DFT results

[r²SCAN] monoclinic Sr₇W₄O₁₉ (space group C2): electronic permittivity = 4.24, lowest optical vibration at Γ = 52 cm⁻¹, highest vibration at Γ, with the longitudinal shift = 885 cm⁻¹, mean frequency of the polar vibrations = 98 cm⁻¹
[r²SCAN] rhombohedral LuOCl (lutetium oxide chloride) (space group R3̄m): electronic permittivity = 3.47
[r²SCAN] orthorhombic SiOTe (space group Cmc2₁): electronic permittivity = 4.94
[r²SCAN] Au2Se (space group Pn-3m): electronic permittivity = 6.54, lowest optical vibration at Γ = 22 cm⁻¹, highest vibration at Γ, with the longitudinal shift = 271 cm⁻¹, polar coupling factor 1/ε∞ − 1/ε0 = 0.0080
[HSE] orthorhombic NaBeH₃ (space group Pnma): electronic permittivity = 2.76, lowest optical vibration at Γ = -88 cm⁻¹, highest vibration at Γ, with the longitudinal shift = 1935 cm⁻¹
[GGA-PBEsol] rhombohedral K₂TaNbO₆ (space group R3m): electronic permittivity = 5.56, lowest optical vibration at Γ = 132 cm⁻¹, highest vibration at Γ, with the longitudinal shift = 901 cm⁻¹, static birefringence = 2.39, lowest polar vibration = 132 cm⁻¹
[r²SCAN] rhombohedral Na₂Zr₃H₄O₅ (space group R3m): electronic permittivity = 4.41
[r²SCAN] tetragonal Rb₂HgS₂ (space group I4/mmm): electronic permittivity = 3.11
[r²SCAN] orthorhombic LaCuGeTe₃ (space group Cmcm): electronic permittivity = 15.93
[r²SCAN] cubic Tl₂SiF₆ (thallium(I) hexafluorosilicate) (space group Fm3̄m): electronic permittivity = 2.54, lowest optical vibration at Γ = 46 cm⁻¹, highest vibration at Γ, with the longitudinal shift = 765 cm⁻¹
[r²SCAN] cubic NaCoC₄O₄ (space group P4̄3m): electronic permittivity = 2.19, lowest optical vibration at Γ = 3 cm⁻¹, highest vibration at Γ, with the longitudinal shift = 2045 cm⁻¹
[HSE] monoclinic CaBiO₂Br (space group P2₁/m): electronic permittivity = 3.82, lowest optical vibration at Γ = 50 cm⁻¹, highest vibration at Γ, with the longitudinal shift = 614 cm⁻¹
[r²SCAN] alpha-NaVO3 (space group C2/c): electronic permittivity = 3.17, lowest optical vibration at Γ = 61 cm⁻¹, highest vibration at Γ, with the longitudinal shift = 1027 cm⁻¹, mean frequency of the polar vibrations = 209 cm⁻¹
[r²SCAN] orthorhombic LiCuS (space group Cmcm): electronic permittivity = 7.17, lowest optical vibration at Γ = -107 cm⁻¹, highest vibration at Γ, with the longitudinal shift = 447 cm⁻¹
[r²SCAN] triclinic CdReCO₆ (space group P1̄): electronic permittivity = 2.75, lowest optical vibration at Γ = 31 cm⁻¹, highest vibration at Γ, with the longitudinal shift = 1677 cm⁻¹
[r²SCAN] rhombohedral Ca₂BiBr (space group R3̄m): electronic permittivity = 6.58
[r²SCAN] hexagonal NaSnP (space group P6₃mc): electronic permittivity = 8.89, lowest optical vibration = -14 cm⁻¹, highest vibration at Γ, with the longitudinal shift = 325 cm⁻¹
[HSE] orthorhombic BeTiO₃ (beryllium titanate) (space group Cmcm): electronic permittivity = 4.62, lowest optical vibration at Γ = -96 cm⁻¹, highest vibration at Γ, with the longitudinal shift = 1192 cm⁻¹
[r²SCAN] tetragonal La₂CdS₄ (space group I4̄2d): electronic permittivity = 7.40
[r²SCAN] Na3Li5Si2O8 (space group I41): electronic permittivity = 2.46, lowest optical vibration = 74 cm⁻¹, highest vibration at Γ, with the longitudinal shift = 992 cm⁻¹, polar coupling factor 1/ε∞ − 1/ε0 = 0.282
[r²SCAN] cubic Li₆MgBr₆Cl₂ (space group Fm3̄m): electronic permittivity = 3.09, lowest optical vibration at Γ = -60 cm⁻¹, highest vibration at Γ, with the longitudinal shift = 364 cm⁻¹
[r²SCAN] tetragonal TaBO₄ (tantalum orthoborate) (space group I4₁/a): electronic permittivity = 5.30, lowest optical vibration at Γ = 165 cm⁻¹, highest vibration at Γ, with the longitudinal shift = 1050 cm⁻¹
[r²SCAN] cubic Na₄Sn₃O₈ (space group P4₁32): electronic permittivity = 3.14, lowest optical vibration = 78 cm⁻¹, highest vibration at Γ, with the longitudinal shift = 624 cm⁻¹, frequency of Na in step with its own copies = 221 cm⁻¹
[r²SCAN] orthorhombic Ba₃WO₅Cl₂ (space group Amm2): electronic permittivity = 3.39